With r2SCAN meta-GGA, we obtain for CuNi3O6 (Cmmm) a total magnetic moment of 0.97 μB/formula unit. Calculations on Fe₂ZrF₁₀ (P6̄m2, no. 187) with r2SCAN meta-GGA yield a magnetic moment per formula unit of 0.00 μB. With RPBE, we obtain for CoAg (P4/mmm, no. 123) (remark: another spin order may be lower) a magnetic moment of 1.79 μB per formula unit. With LAK, we obtain for tetragonal pentavanadium trisilicide (remark: in its own antiferromagnetic order) a net moment m per formula unit of 0.00 Bohr magnetons. Calculations on TmPd2Sn (Fm-3m) with DFT (PBE) (remark: 4f moments left out) yield a total spin moment of 0.00 μB per formula unit. Calculations on Ag₃AlTe₃ (P2₁, no. 4) with r2SCAN+rVV10 yield a total spin moment of 0.00 μB/formula unit. With r2SCAN+rVV10, we obtain for Rb₁₃LiAg₇Tb₇Cl₄₂ (R3, no. 146) (remark: 4f moments left out) a net moment of 0.00 μB/formula unit. With HSE06+D3, we obtain for orthorhombic bismuth orthotantalate a total magnetic moment per formula unit of 0.00 μB. With r2SCAN meta-GGA, we obtain for Sc₂InN₃ (I4mm, no. 107) a magnetic moment of 0.00 μB/formula unit. With r2SCAN meta-GGA, we obtain for NiIr₂ (Immm, no. 71) a net moment per formula unit of 0.00 μB. Calculations on Zr₂VRe₃ (R3̄m, no. 166) with DFT-LDA yield a net moment per formula unit of 0.00 μB. Calculations on Co2Ni2PtCuAl6 (Pmm2) with DFT (PBE) (remark: another spin order may be lower) yield a total magnetic moment of 0.80 μB per formula unit. Calculations on Be₉Sb₂SiTe₈ (P4̄m2, no. 115) with r2SCAN+rVV10 yield a net magnetic moment of 0.00 μB per formula unit. Calculations on TiNb₄Mo₃ (P4mm, no. 99) with r2SCAN meta-GGA yield a total spin moment per formula unit of 0.00 μB. Calculations on Cs6MnTe4 (P63mc) with r2SCAN+rVV10 yield a total magnetic moment of 5.00 μB/formula unit. Calculations on Sr₂LaFeO₆ (Fm3̄m, no. 225) with HSEsol (remark: not the ground state) yield a total magnetic moment of 3.0 μB/formula unit.